DFT results

TaFe4Ir (P3m1)
functional: r²SCAN
cell volume V: 79.98 Å³
number of formula units Z: 1

As2Cd2Ra (I4/mmm, tetragonal)
functional: r2SCAN+rVV10
cell volume V: 270.0 Å³
number of atoms in the cell: 10

N3YZn3 (P63/mmc, hexagonal)
functional: HSE
cell volume V: 173.0 Å³
number of atoms in the cell: 14

AsCaP (P21/m, monoclinic)
functional: r²SCAN
cell volume V: 131.5 Å³
number of atoms in the cell: 6

GeMgO3 (R3, rhombohedral)
functional: r²SCAN
cell volume V (hexagonal axes, Z = 12): 570.7 Å³

MgCr2SnO6 (R3)
functional: GGA-PBEsol
cell volume V (hexagonal axes): 310.1 Å³
number of atoms in the cell: 30
volume per atom: 10.34 Å³

In3Ga3P2As4 (C222)
functional: r²SCAN
cell volume V (Z = 2): 590.7 Å³
volume per atom: 24.61 Å³

Cd4Mn2Sc5 (Pbam, orthorhombic)
functional: GGA-PBE
cell volume V: 454.3 Å³
number of formula units Z: 2

FH3Zr4 (I-42m, tetragonal)
functional: GGA-PBEsol
cell volume V (Z = 2): 215.9 Å³

B5NP4 (R3m, rhombohedral)
functional: GGA-PBE
cell volume V (hexagonal axes, 30 atoms): 319.5 Å³
volume per atom: 10.65 Å³

cubic GaP
functional: r2SCAN, at 300 K with vibrations
cell volume V (8 atoms): 163.1 Å³

Ag2BrI3 (P-1, triclinic)
functional: r2SCAN+rVV10
cell volume V: 373.1 Å³
number of formula units Z: 2

hexagonal close-packed Zn
functional: PET-OMAD-S (machine-learned potential)
cell volume V: 28.32 Å³
number of atoms in the cell: 2

CaNiSi (Pnma, orthorhombic)
functional: r²SCAN
cell volume V: 229.0 Å³
number of atoms in the cell: 12

PbSiO3 (P2/c)
functional: SCAN+rVV10
cell volume V: 874.0 Å³
number of formula units Z: 12

Cu2MoTe5 (P-6m2, hexagonal)
functional: r2SCAN+rVV10
cell volume V (Z = 1): 196.9 Å³